Within DFT-r2SCAN, InPtLa [Pnma] is found to have a unit cell volume (12 atoms) of 287.3 Å³.
tellurantimony (diantimony tritelluride) was studied in optB86b-vdW, where its cell volume V (hexagonal axes, 15 atoms) equals 489.1 Å³.
Within DFT-r2SCAN, AlNbTi2 [Cmcm] is found to have a cell volume V (16 atoms) of 268.0 Å³ and a volume per atom of 16.75 Å³.
Bi2Pd2Cs [I4/mmm] was studied in DFT-r2SCAN, where its unit cell volume equals 317.9 Å³ and its number of atoms in the cell equals 10.
Within DFT-r2SCAN, CdIrSc2 [P4/mmm] is found to have a unit cell volume of 76.56 Å³ and a number of formula units Z of 1.
Within DFT-r2SCAN, CaCu4Zn4 [I4/m] is found to have a volume of the unit cell (18 atoms) of 292.4 Å³ and a volume per atom of 16.25 Å³.
V2KSbO8 [C2/m] was studied in DFT-r2SCAN, where its volume of the unit cell equals 381.4 Å³ and its number of formula units Z equals 2.
Within DFT-r2SCAN, Ba2GeTe3 [P-3m1] is found to have a unit cell volume of 228.3 Å³ and a number of atoms in the cell of 6.
AuN2Te [P-1] was studied in BEEF-vdW, where its volume of the conventional unit cell equals 240.1 Å³ and its number of formula units Z equals 2.
Sc8Ga2Ge [C2/m] was studied in DFT-r2SCAN, where its cell volume equals 478.1 Å³ and its number of formula units Z equals 2.
Sc2GeO5 [C2/c] was studied in SG4, where its unit cell volume equals 1213 Å³ and its number of atoms in the cell equals 96.
Within rev-vdW-DF2, Sn2Rh2Ca [Fmmm] is found to have a volume of the conventional unit cell (Z = 4) of 449.8 Å³.